First-principles data

## MnGa4 [Im-3m]
r²SCAN results
cell volume V (10 atoms): 172.7 Å³

## V2IrC [R3m]
HSE results
volume of the conventional unit cell (hexagonal axes): 133.8 Å³
number of atoms in the cell: 12

## K6BaO4 [P63mc]
r²SCAN results
volume of the unit cell: 482.7 Å³
number of atoms in the cell: 22
volume per atom: 21.94 Å³

## PbGe3Se4 [Pm-3m]
r2SCAN+rVV10 results
unit cell volume: 191.5 Å³
number of formula units Z: 1

## Zr8Rh3Ag [P4/mmm]
r²SCAN results
cell volume (12 atoms): 237.7 Å³

## Ba2TiSnO6 [P4/mmm]
GGA-PBEsol results
cell volume V: 133.1 Å³
number of atoms in the cell: 10
volume per atom: 13.31 Å³

## NbTiAl10 [R-3]
PET-OMAD-S (machine-learned potential) results
conventional cell volume (hexagonal axes, Z = 3): 571.0 Å³

## AlInGa4P4Sb2 [P1]
vdW-DF-C09 results
conventional cell volume: 289.2 Å³
number of atoms in the cell: 12

## CdSiO3 [Ibam]
r²SCAN results
cell volume V (40 atoms): 534.2 Å³

## SrPbF4 [R-3m]
GGA-PBEsol results
unit-cell volume (hexagonal axes, Z = 3): 297.4 Å³

## Al4Sb3As [Pm-3m]
OFR2 results
volume of the unit cell: 175.7 Å³
number of formula units Z: 1

## NiMnCr2O6 [R3]
r²SCAN results
unit cell volume (hexagonal axes): 284.7 Å³
number of atoms in the cell: 30

## MnFeF6 [I4/mmm]
r2SCAN+U results
unit-cell volume: 230.4 Å³
number of formula units Z: 2

## RuAl [P4/mmm]
r²SCAN results
cell volume: 26.54 Å³
number of formula units Z: 1
volume per atom: 13.27 Å³

## tetragonal CrB
SevenNet-0 (machine-learned potential) results
unit cell volume: 134.0 Å³
number of atoms in the cell: 16

## Nb2Si2C3 [I4/mmm]
r²SCAN results
volume of the unit cell: 159.0 Å³
number of formula units Z: 2

## MnPtNi4 [Cmmm]
GGA-PBEsol results
cell volume (12 atoms): 138.8 Å³
volume per atom: 11.56 Å³

## Rb3PSe4 [R3c]
r²SCAN results
conventional cell volume (hexagonal axes, Z = 6): 1662 Å³

## ScGa2AlSb4 [C2/m]
HSE results
unit-cell volume: 389.4 Å³
number of atoms in the cell: 16

## Ba4N2FI [R-3m]
PBEsol0 results
unit cell volume (hexagonal axes, 24 atoms): 627.2 Å³
volume per atom: 26.13 Å³

## BaY2F8 [C2/m]
r2SCAN0 results
conventional cell volume (22 atoms): 304.5 Å³

## In2GaAlN4 [Pmm2]
PET-MAD-S 1.6 (machine-learned potential) results
volume of the conventional unit cell: 100.4 Å³
number of atoms in the cell: 8

## Ba2ZrRuO6 [P4/mmm]
vdW-DF-C09 results
unit cell volume: 137.1 Å³
number of atoms in the cell: 10

## BeZnS2 [I-42d]
r²SCAN results
cell volume: 268.8 Å³
number of formula units Z: 4

## high quartz (SiO2)
GGA-PBE results
unit cell volume (Z = 3): 126.1 Å³

## K2TlAgBr4 [Cmcm]
r2SCAN+rVV10 results
unit cell volume (Z = 4): 1065 Å³

## In5AlP6 [Pm]
PET-OMat-S (machine-learned potential) results
unit cell volume (Z = 1): 304.7 Å³
volume per atom: 25.39 Å³

## Sc2RuIr [Fm-3m]
r²SCAN results
unit cell volume: 262.1 Å³
number of formula units Z: 4

## 2H delafossite InAgO2
PET-MAD-S 1.6 (machine-learned potential) results
unit cell volume: 117.8 Å³
number of formula units Z: 2
volume per atom: 14.73 Å³

## Cd4Zn3S2Se5 [R3m]
r²SCAN results
unit cell volume (hexagonal axes, Z = 3): 857.6 Å³

## rock salt LiCl [Fm-3m]
GGA-PBE results
unit cell volume (Z = 4): 137.4 Å³

## CeRu2Sb2 [I4/mmm]
DFT-LDA results
volume of the conventional unit cell (10 atoms): 205.5 Å³
volume per atom: 20.55 Å³